Simulation summary

RbK₂Ag₃C₆ (C2/m) by AM05 -> unit-cell volume 610.0 Å³, number of atoms in the cell 24
AlPtS₂ (R-3m) by PBEsol -> unit cell volume (hexagonal axes) 208.8 Å³, number of atoms in the cell 12
Ti3Ir2PdZnIn2 (Amm2) by MACE-MPA-0 (machine-learned potential) -> unit cell volume 298.9 Å³, number of formula units Z 2
NbCrGaC (P6₃mc) by SevenNet-l3i5 (machine-learned potential) -> conventional cell volume 105.5 Å³, number of formula units Z 2, volume per atom 13.19 Å³
C₁₈H₆F₁₈N₂ (P-1) by r²SCAN+rVV10 -> volume of the conventional unit cell (44 atoms) 455.8 Å³
Ta₂Mo (P4/nmm) by PBEsol -> cell volume (6 atoms) 100.7 Å³, volume per atom 16.78 Å³
Ba₃AlSi₂ (P2₁/c) by r2SCAN -> unit cell volume (24 atoms) 859.0 Å³, volume per atom 35.79 Å³
YCr3Co4O12 (Im-3) by PBE+U -> unit-cell volume 379.6 Å³, number of formula units Z 2
V₄WRu (Cmmm) by HSEsol -> unit cell volume 157.2 Å³, number of atoms in the cell 12
m-ZrO₂ by PBEsol -> unit-cell volume (Z = 4) 139.8 Å³
Ge₃TeF₆ (P1) by r²SCAN+D4 -> cell volume (Z = 1) 178.4 Å³
minium (Pb₃O₄) by B3LYP -> cell volume V 556.9 Å³, number of formula units Z 4
Cu₂CrTe₃ (C2/m) by r2SCAN -> unit cell volume 564.0 Å³, number of atoms in the cell 24, volume per atom 23.50 Å³
Cu3Au-type Pd₃Sn by PBEsol -> unit cell volume 62.79 Å³, number of formula units Z 1
Pb₄Te₃Se (Pm-3m) by LDA -> volume of the unit cell (8 atoms) 246.8 Å³, volume per atom 30.85 Å³
HfSi₂C₃ (P3m1) by r2SCAN -> unit-cell volume 145.7 Å³, number of formula units Z 2
BaMgPt₂Al (I-4m2) by LDA -> unit cell volume 206.8 Å³, number of atoms in the cell 10
SnTeS₄ (P2/m) by rev-vdW-DF2 -> conventional cell volume 142.6 Å³, number of formula units Z 1
BaMgGa₃ (F222) by OFR2 -> unit cell volume (20 atoms) 456.6 Å³, volume per atom 22.83 Å³
CaCuIn₄ (Cmcm) by r2SCAN -> cell volume (24 atoms) 554.9 Å³
Sc₃Co₆In₂Ga (C2/m) by r²SCAN+rVV10 -> cell volume 333.7 Å³, number of formula units Z 2, volume per atom 13.91 Å³
AlB₂Sb₂P (P3m1) by PBEsol -> volume of the unit cell (12 atoms) 216.2 Å³, volume per atom 18.02 Å³
NiPtAu₈ (P4/m) by HSE06 -> volume of the conventional unit cell 165.9 Å³, number of formula units Z 1, volume per atom 16.59 Å³
CaIrO3-type Ga₂O₃ by SevenNet-0 (machine-learned potential) -> volume of the conventional unit cell 192.5 Å³, number of atoms in the cell 20
MnV₅Cr₂ (I4/mmm) by r2SCAN (remark: doubtful: a missing or small moment may come from starting with too little spin, or none) -> volume of the conventional unit cell 195.8 Å³, number of atoms in the cell 16
Na₅F₄Br (I4/m) by r2SCAN -> cell volume V 305.4 Å³, number of atoms in the cell 20
SnS (I4/mmm) by r2SCAN -> cell volume 219.7 Å³, number of atoms in the cell 8
Sb₂O₅ (P2₁/c) by r2SCAN -> cell volume V (14 atoms) 160.2 Å³
NbIrCo₂ (P4/mmm) by r²SCAN+rVV10 -> conventional cell volume 51.59 Å³, number of formula units Z 1
rock-salt YSb (Fm-3m) by SevenNet-0 (machine-learned potential) -> conventional cell volume 240.5 Å³, number of formula units Z 4
Sc₁₀FeRu (P-1) by BEEF-vdW -> cell volume 260.8 Å³, number of formula units Z 1
Y₂CdSe₄ (P3m1) by SevenNet-0 (machine-learned potential) -> cell volume (Z = 1) 241.9 Å³